skutterudite Co2Ge3S3 [R-3]; r2SCAN meta-GGA; unit-cell volume (hexagonal axes): 1537 Å³; number of formula units Z: 12
YCl3 [C2/m]; PET-MAD (a learned potential that was trained on r2SCAN), at its own relaxed structure and not DFT's; unit-cell volume: 510.2 Å³; number of formula units Z: 4
CuGa3Sb2Te2 [P-4m2]; PET-MAD-S 1.6 (machine-learned potential); unit-cell volume: 225.7 Å³; number of formula units Z: 1; volume per atom: 28.22 Å³
TlAlO2 [Fd-3m]; GGA-PBE; unit-cell volume (Z = 8): 528.2 Å³
HfZr2Ru3Fe3Si3 [Imm2]; TM; unit-cell volume: 328.5 Å³; number of formula units Z: 2; volume per atom: 13.69 Å³
TaNi4Al3 [P4/mmm]; GGA-PBEsol; unit-cell volume: 97.90 Å³; number of atoms in the cell: 8
zinc-blende BP [F-43m]; r2SCAN0; unit-cell volume: 92.32 Å³; number of formula units Z: 4; volume per atom: 11.54 Å³
W3Pb [Pm-3n]; PET-OMat-S (machine-learned potential); unit-cell volume: 141.1 Å³; number of atoms in the cell: 8
PtCuAl2 [P2/m]; EAM (force field) (remark: doubtful: it relaxed to a cell whose proportions differ from the given one's by over 8%); unit-cell volume (Z = 1): 57.32 Å³
ilmenite-type MgSnO3; SevenNet-0 (machine-learned potential); unit-cell volume (hexagonal axes, 30 atoms): 352.1 Å³; volume per atom: 11.74 Å³
CsNbN2 [I-42d]; r2SCAN meta-GGA; unit-cell volume: 339.5 Å³; number of atoms in the cell: 16; volume per atom: 21.22 Å³
Mg8Hg8Cd15ZnSe32 [P-4]; HSEsol; unit-cell volume: 1754 Å³; number of atoms in the cell: 64
Nb3AsCl6 [P-6]; r2SCAN+rVV10; unit-cell volume: 254.3 Å³; number of atoms in the cell: 10; volume per atom: 25.43 Å³
MgSc2CSn [P4/mmm]; SevenNet-0 (machine-learned potential); unit-cell volume: 90.96 Å³; number of formula units Z: 1
Co8B3C [P422]; vdW-DF2 (remark: doubtful); unit-cell volume (12 atoms): 111.5 Å³; volume per atom: 9.295 Å³
Ta5Mn4Co [P4/mmm]; GGA-PBEsol; unit-cell volume: 138.9 Å³; number of atoms in the cell: 10; volume per atom: 13.89 Å³
ScSeO4 [Pc]; r2SCAN meta-GGA; unit-cell volume: 337.9 Å³; number of atoms in the cell: 24
GeIr2O6 [P-31m]; r2SCAN meta-GGA; unit-cell volume: 108.5 Å³; number of formula units Z: 1; volume per atom: 12.06 Å³
ZnSiN2 [P-6m2]; PET-MAD-S 1.6 (machine-learned potential); unit-cell volume: 47.72 Å³; number of atoms in the cell: 4; volume per atom: 11.93 Å³
Rb2CaP2O6 [R-3m]; HSE06 hybrid DFT; unit-cell volume (hexagonal axes): 518.4 Å³; number of formula units Z: 3
Hf3SnO8 [P-43m]; r2SCAN meta-GGA; unit-cell volume (Z = 1): 132.6 Å³
SrEuTi2O6 [Cmmm]; r2SCAN meta-GGA; unit-cell volume: 237.4 Å³; number of atoms in the cell: 20
Pt2Pd2Cd [Immm]; HSE12; unit-cell volume (10 atoms): 157.5 Å³; volume per atom: 15.75 Å³
Rb2SrCd2O4 [C2/m]; GGA-PBEsol; unit-cell volume (18 atoms): 351.3 Å³